DFT results

formula  space group  measured  theory  remark  result
copper titanium oxide Cu₄Ti₃O₈  P2/m  -  r2SCAN meta-GGA  -  ρ 4.85 g/cm^3; E_compound − E_competing phases 113 meV/atom; crystal binding energy relative to isolated atoms 5.58 eV per atom
rhodium iridium antimonide RhIrSb  Pnma  -  r2SCAN meta-GGA  -  ρ 14.09 g/cm^3; E_compound − E_competing phases 236 meV/atom; crystal binding energy relative to isolated atoms 5.15 eV per atom; N(EF) 0.57 per eV per atom
yttrium indium nitride Y₃InN  Pm3̄m  -  r2SCAN meta-GGA  -  ρ 5.90 g/cm^3; E_compound − E_competing phases -97 meV/atom; crystal binding energy relative to isolated atoms 5.09 eV per atom; N(EF) 0.40 per eV per atom
K2IrC2  P-3m1  -  r2SCAN meta-GGA  -  ρ 4.01 g/cm^3; crystal binding energy relative to isolated atoms 4.65 eV per atom; N(EF) 0.192 per eV per atom
glassy Si₀.₈₈Al₀.₁₂O₁.₀₃₁N₀.₆₀₆  -  -  r²SCAN+rVV10  a learned potential made the glass  mass density 2.71 g/cm^3
amorphous La50Nb25Ta25 oxide  -  -  r²SCAN+rVV10  a learned potential made the glass  mass density 6.373 g/cm^3; Young's modulus E 84.554 GPa; mean coordination of the cations 6.536; mean nearest-neighbour bond distance 2.282 angstrom; per-atom formation energy -3.408 eV per atom
glassy Sb₃₄P₁₄Te₅₂  -  -  r²SCAN+rVV10  a learned potential made the glass  mass density 5.56 g/cm^3
Ru2Si  P-62m  Ru2Si (orthorhombic, Pnma): density = 9.75 g/cm³  r2SCAN meta-GGA  -  ρ 9.759 g/cm^3; mean nearest-neighbor separation 2.497 angstrom; length of lattice vector a 6.988 angstrom; cell length c 2.779 angstrom; average distance from the Ru site to its first coordination shell 2.646 angstrom
Ca4 Mn7 O24 Sr4 Ti1  Cm  -  r²SCAN+U  -  ρ 5.11 g/cm^3
Al5 Ge1 Se4  P31m  -  r2SCAN meta-GGA  -  ρ 3.46 g/cm^3; E_compound − E_competing phases 91 meV/atom; crystal binding energy relative to isolated atoms 3.82 eV per atom; N(EF) 0.08 per eV per atom
niobium vanadium sulfide NbVS₅  P4/nmm  -  r2SCAN meta-GGA  -  ρ 2.877 g/cm^3; mean nearest-neighbor separation 2.146 angstrom; length of lattice vector a 8.203 angstrom; cell length c 5.217 angstrom; average distance from the S site to its first coordination shell 2.143 angstrom
SrAg2SiS4  I-42m  density = 4.379 g/cm³ (tetragonal, X-ray density)  r²SCAN+rVV10  -  ρ 4.43 g/cm^3; E_compound − E_competing phases -12 meV/atom; crystal binding energy relative to isolated atoms 4.20 eV per atom